Computed values

[r²SCAN] WSiC2 (P63mc): conventional cell volume = 93.07 Å³, number of formula units Z = 2
[r²SCAN] BiGa3Pd4Sr2 (P-4m2, #115): cell volume = 212.7 Å³, number of formula units Z = 1